First-principles data

1. orthorhombic CuRhSnSe₄ in Imma: hybrid DFT (HSE06) calculated smallest direct band-gap energy Eg,dir 0.90 eV, calculated band gap including spin-orbit coupling 0.75 eV, calculated lowest direct energy gap with spin–orbit effects 0.78 eV
2. PaI3Br in C2/m: hybrid DFT (HSE06) calculated smallest direct band-gap energy Eg,dir 2.75 eV